With r²SCAN, we obtain for TaNbZn₂ (P4/mmm) a basal-plane ρ_e-ph at 300 K of 9.004 micro-ohm cm, a phonon-limited electrical resistivity ρ_c at 300 K of 35.46 micro-ohm cm, an electron-phonon mass enhancement parameter λ of 0.382 and a mean free path l_e of conduction electrons at 300 K of 10.49 nm.